DFT results

| Formula | Space group | Functional | Result |
|---|---|---|---|
| CsAg3S2 | C2/m, #12 | DFT (PBE) | unit cell volume 603.8 Å³; number of atoms in the cell 24 |
| NaLiVBr6 | C2, #5 | r2SCAN+U+rVV10 | cell volume V 475.4 Å³; number of atoms in the cell 18; volume per atom 26.41 Å³ |
| PaMnSi2 | Cmcm, #63 | r2SCAN meta-GGA | cell volume (Z = 4) 272.0 Å³ |
| SrPd2As4 | I4/mmm, #139 | r2SCAN+SOC | unit-cell volume 324.0 Å³; number of atoms in the cell 14; volume per atom 23.14 Å³ |
| Na2Li3AuSb2 | P63/mmc | r2SCAN meta-GGA | unit cell volume 368.2 Å³; number of atoms in the cell 16; volume per atom 23.01 Å³ |
| Ca4Ag3AuSb4 | Imm2, #44 | r2SCAN meta-GGA | unit-cell volume (24 atoms) 617.4 Å³ |
| Cu2TcBr6 | R-3 | r2SCAN meta-GGA | volume of the conventional unit cell (hexagonal axes, Z = 3) 720.9 Å³ |
| CsHg2TlTe2Se2 | C2 | DFT (PBEsol) | unit cell volume (16 atoms) 590.0 Å³ |